Calculated properties

tetragonal Co2PdGeSi2 in #123, at 12 GPa; r2SCAN; relative change in volume ΔV/V_0 -5.625 %
cubic SiBr4 in #217, at 1 GPa; HSE06+D3 (remark: doubtful: two programs disagree under rev-vdW-DF2); relative change in volume ΔV/V_0 -17.07 %
trigonal ordered In0.5Al0.5P in #156, at 1 GPa; r2SCAN; relative change in volume ΔV/V_0 -1.230 %
Pb4SSe2Te in R3m, at 2 GPa; HSE06; relative change in volume ΔV/V_0 -3.635 %